First-principles data

With DFT (r2SCAN), we obtain for Ni₅Fe₅Si₆ in Amm2, no. 38 a net magnetic moment of 0.00 μB per formula unit.

Calculations on AuCl in Cmme with DFT (r2SCAN) yield a magnetic moment of 0.00 μB/formula unit.

With r²SCAN+rVV10, we obtain for TaSi₂ in Cmcm, no. 63 a magnetic moment of 0.00 μB per formula unit.

With DFT (r2SCAN), we obtain for RbNaHgF6 in P312 a net moment of 2.00 μB/formula unit.

Calculations on SiB₃N₄ in R-3m, no. 166 with DFT (r2SCAN) yield a net moment of 0.00 μB per formula unit.

With DFT (r2SCAN), we obtain for InNi₃KS₂ in R-3m, no. 166 a net moment of 0.01 μB per formula unit.

With DFT-PBE, we obtain for Hg₆CoTi₁₀ in P-31m, no. 162 a total magnetic moment per formula unit of 0.02 μB.

Calculations on ZrVSe3Te in P3m1 with r²SCAN+rVV10 (remark: another spin order may be lower) yield a total magnetic moment of 1.18 μB/formula unit.

Calculations on MnCu₂GeSe₄ in Pmn2₁, no. 31 with GAM (remark: other calculations of this phase find no net moment) yield a total magnetic moment of 5.00 μB/formula unit.

Calculations on ScY₃O₆ in Ia-3, no. 206 with DFT (r2SCAN) yield a magnetic moment of 0.00 μB per formula unit.

Calculations on RuLi₂N in P6/mmm, no. 191 with DFT-PBE yield a magnetic moment of 0.00 μB per formula unit.

With rMS-RPBEl, we obtain for PbMn₂YSi in I4mm, no. 107 (remark: not the ground state) a magnetic moment of 4.32 μB per formula unit.

Calculations on Ta₈InY₇Sr₁₆O₄₈ in I4/m, no. 87 with DFT (r2SCAN) yield a total magnetic moment per formula unit of 0.00 μB.

Calculations on NiCuTl₂Cl₆ in I4/mmm, no. 139 with r²SCAN+U yield a magnetic moment per formula unit of 1.0 μB.

Calculations on AlCr3O6 in C2 with r²SCAN+U yield a magnetic moment of 0.00 μB per formula unit.

Calculations on HTT NiLa₂O₄ with DFT (r2SCAN) yield a net moment of 0.00 μB per formula unit.

Calculations on Ga₂La₅P in Pnma, no. 62 with DFT (r2SCAN) yield a net moment per formula unit of 0.00 μB.

Calculations on Ni₄MnSc in F-43m, no. 216 with DFT (r2SCAN) yield a magnetic moment of 5.52 μB per formula unit.

With DFT (r2SCAN), we obtain for Ba3Al8 in Immm (remark: the magnetic order is undecided) a total magnetic moment of 0.24 μB/formula unit.

Calculations on Ta2NbCr3N6 in P31m with DFT (r2SCAN) (remark: another spin order may be lower) yield a net moment per formula unit of 4.64 μB.

Calculations on Mn₂CoSc₃ in P4/mmm, no. 123 with TM (remark: another spin order may be lower) yield a net magnetic moment of 4.21 μB/formula unit.

Calculations on Cs4Na4Sb in I4/m with DFT (r2SCAN) yield a total spin moment of 0.00 μB/formula unit.

Calculations on SrSiO3 in Pm-3m with r²SCAN+rVV10 yield a magnetic moment of 0.00 μB per formula unit.

Calculations on BiV2O6 in C2/m with DFT (r2SCAN) (remark: the magnetic order is undecided) yield a magnetic moment of 0.00 μB/formula unit.